DFT results

DFT (r2SCAN) predicts that NbVGeC (space group P63mc, no. 186) (spin-orbit: if heavy) has a 300 K resistivity of 8-nm-wide square nanowires from r2SCAN, corrected for spin-orbit interaction where applicable of 49.7 uOhm cm.